First-principles data

DFT-r2SCAN run on zinc-blende indium monophosphide, H-Cd pair (Hᵢ–Cd_In) finished: E_b (Cd_In′ + Hᵢ• -> (Cd_In–Hᵢ)×, energy released on pairing) = 0.81 eV
DFT-r2SCAN run on Sc₂TiRu₅Si₂ (scandium titanium ruthenium silicide) (P4/mbm) finished: average Bader volume of Sc = 10.4 Å^3, average Bader volume of Ti = 9.5 Å^3, average Bader volume of Ru = 19.9 Å^3, average Bader volume of Si = 9.9 Å^3